| formula | functional | energy per unit interface area [J/m^2] |
|---|---|---|
| Dy/AlAs(110) interface | r2SCAN | -3.20 |
| Pd2Ge on InAs(001) | r2SCAN | 0.75 |
| Mo3P/AlN(10-10) interface | r2SCAN | 2.09 |
| Au5Sn/SiGe(110) interface | r2SCAN | 0.40 |